DFT results

According to r2SCAN+U, thallium tungsten fluoride (Tl2WF7) [Cc] has a mean combined spin moment of each W atom and the polarization it induces of 1 μ_B. According to r2SCAN, strontium tin oxide (Sr2Sn3O8) [P6_3mc] (remark: signs depend on the cell's orientation) has a piezo coefficient d15 of 13.7 pC/N, a piezo coefficient d31 of 2.1 pC/N and a piezo coefficient d33 of -3.7 pC/N. At the r2SCAN level, Fe3NiAl4 [P4/mmm] shows a magnetic moment of 0.29 Bohr magnetons per atom. According to r2SCAN, MnCoZn2 intermetallic [I4/mmm] has a Fermi-level density of states of 0.32 per eV per atom. According to r2SCAN+rVV10, ordered Ga0.75Al0.25Sb [P-43m] has a bulk modulus K of 56 GPa. At the r2SCAN+rVV10 level, C16H15BrN2S2 [P-1] shows an energy above hull (E_hull) of 220 meV/atom, a cohesive energy per atom of 4.88 eV per atom and a crystal density of 1.71 g/cm³. At the r2SCAN level, HfTiIr2 [Cmcm] shows a shortest Ti–Ir bond length of 2.66 Å and a shortest Hf–Ir bond length of 2.76 Å. At the r2SCAN+SOC level, diantimony trisulfide (Sb2S3) [P2_1/c] shows an intrinsic σ/τ at 900 K of 0.00015 ×10¹⁸ per Ω m s.